Crystal	Method	Remark	Cahill minimum lattice thermal conductivity at room temperature [W/(m K)]	Cahill-Pohl minimum thermal conductivity at high temperature [W/(m K)]	Longitudinal sound velocity [km s⁻¹]	Transverse sound velocity [km s⁻¹]
a-Sn₀.₆₃Ga₀.₂₇W₀.₁O₁.₉₆₅	r2SCAN+rVV10	a learned potential made the glass	0.95	1.1	5.00	2.68
a-Si₀.₅₃B₀.₃₆Zr₀.₁₁O₁.₈₂	r2SCAN+rVV10	a learned potential made the glass; the cells have voids	0.95	1.1	5.00	2.95